DFT results

* orthorhombic Hf₃RhO in Cmcm, No. 63: DFT (r2SCAN) ħω_p 3.57 eV, vF,rms 4.42 ×10⁵ m/s, interconnect figure of merit ρλ 17.7 ×10⁻¹⁶ Ω m², lowest plasma frequency ωp 2.71 eV, largest intraband plasma frequency 4.22 eV, electrical resistivity times electron mean free path (ρ·λ) for transport along the best axis 13.3 ×10⁻¹⁶ Ω m²
* monoclinic Na₂NiMnO₄ in P2/m, No. 10: r2SCAN+U average Bader volume per Na atom 7.5 Å3, average Bader volume per Ni atom 8.9 Å3, average Bader volume per Mn atom 6.9 Å3, average Bader volume per O atom 12.4 Å3
* Sr2Ti2O5 in Cmmm: r2SCAN+U dNN(Ti–O) 1.95 Å, dNN(Sr–O) 2.62 Å
* monoclinic Ba₂TiS₄ in P2₁/m, No. 11, F_S, crystallographic site 4f, (x, y, z) = (-0.01, 0.01, 0.72): r2SCAN+rVV10 with HSE06 band edges (remark: further charges may be stable) number of singly occupied orbitals in the +1 charge state 0.00, number of singly occupied orbitals in the 0 charge state 1
* CaCl2-type PtO₂, under uniaxial strain of -4.5% in the [001] direction: DFT (r2SCAN) E_strain 25.72 meV/atom, uniaxial stress σ (positive in tension) -16.18 GPa
* rhombohedral La₂NiTiO₆ in R3̄, No. 148: r2SCAN+U electron effective mass m* 7.40 m_0
* FeBrCl in Cmc21: r2SCAN+U+rVV10 in-plane electron effective mass 1.4 m_0, DOS effective mass md* of the conduction band 3.7 m_0, 300 K effective density of conduction-band states NC 1.8e+20 cm⁻³, energy distance to the next-lowest conduction band with the same spin orientation 0.88 eV, mh 5.1 m_0, in-plane mh* 3.4 m_0
* La6As5F in C2/m: r2SCAN+rVV10 Vzz(F) -0.04 ×10²¹ V/m²
* TiWC2 in P63/mmc, (20-21) surface: DFT (r2SCAN) surface energy γ 2.97 J m-2
* monoclinic Ga₇BN₈ in Cm, No. 8: DFT (r2SCAN) rms vibrational amplitude of gallium along a single axis at T = 0 K 0.034 Å, rms vibrational amplitude of boron along a single axis at T = 0 K 0.054 Å, rms vibrational amplitude of nitrogen along a single axis at T = 0 K 0.048 Å
* Cs2V5O13 in I4mm: r2SCAN+U and HSE06 piezoelectric stress coefficient e33 maximized over crystal orientation 0.17 C/m², maximum longitudinal piezoelectric strain coefficient 4.0 pC/N, magnitude of the piezoelectric charge constant under hydrostatic pressure 7.8 pC/N, maximum longitudinal g coefficient 71.0 mV m/N, maximum piezoelectric coupling k² for the thickness mode 1.6 %, highest transverse thin-film piezoelectric coefficient e31,f 0.22 C/m²
* orthorhombic Fe₆NiPd₅ in Immm, No. 71: DFT (r2SCAN) total magnetic moment per atom 1.74 μ_B/atom